Formula; Space group; Functional; Remark; Result
rhombohedral Sm4Fe3GeO12; R-3; HSE; 4f moments left out; magnetic moment 0.00 μB per formula unit
Pb2RuSnO6; P4/mmm; r²SCAN; another spin order may be lower; net magnetic moment 2.05 μB/formula unit
rhombohedral La2FeRhO6; R-3; r²SCAN; other calculations of this phase find no net moment; total magnetic moment 5.0 μB per formula unit
triclinic VP2S6; P1; r2SCAN+rVV10; -; net moment 1.00 μB per formula unit
monoclinic Tl2CuAsO4; P2_1; r2SCAN+U; -; magnetic moment 0.00 μB per formula unit
orthorhombic CrFe14Si; Cmmm; r²SCAN; -; net magnetic moment 33.01 μB per formula unit
orthorhombic Fe2MoO6; Pbcn; r²SCAN; -; net magnetic moment 0.00 μB per formula unit
monoclinic BiI2Cl; C2/m; r2SCAN+rVV10; -; magnetic moment 0.00 μB per formula unit
orthorhombic BaLu2O4; Cmcm; r²SCAN; -; net moment per formula unit 0.00 μB
tetragonal Fe6CoNi5; P4/mmm; GGA-PBEsol; another spin order may be lower; magnetic moment 20.14 μB per formula unit
tetragonal Sr2LaAl2O7; I4/mmm; r²SCAN; -; total magnetic moment per formula unit 1.00 μB
LiNbO3-type manganese(II) titanate; -; GGA-PBE; -; total spin moment per formula unit 0.00 μB
rhombohedral LuCoNiO4; R3m; GGA-PBE; another spin order may be lower; net magnetic moment per formula unit 3.76 μB
rhombohedral CaLa3Ir8; R3m; r²SCAN; -; magnetic moment per formula unit 0.00 μB
LiNbO3-type FeScO3; -; r2SCAN+rVV10; -; net magnetic moment 0.00 μB per formula unit
parawollastonite (calcium metasilicate); P2_1/c; r2SCAN0; -; net moment per formula unit 0.00 μB
Li4Ti4O7N; Pmm2; r²SCAN; -; magnetic moment per formula unit 0.61 μB
orthorhombic K2MnS2; Ibam; LAK; other calculations of this phase find no net moment; net moment per formula unit 5.0 μB
orthorhombic TiMo2NbO8; Pmmm; GGA-PBE; -; net magnetic moment per formula unit 0.46 μB
tetragonal CdCuF4; P4/mmm; WC; not the ground state; total magnetic moment 0.00 μB/formula unit
In5Sb; Cmmm; r2SCAN+rVV10; -; net magnetic moment per formula unit 0.00 μB
rhombohedral La13Nd6O28; R-3m; r²SCAN; 4f moments left out; total magnetic moment 0.00 μB/formula unit
trigonal Fe3Al2Sn; P-3m1; SCAN; another spin order may be lower; total spin moment 5.99 μB per formula unit
orthorhombic Co2Si5O12; I222; r2SCAN+U; -; total spin moment per formula unit 0.00 μB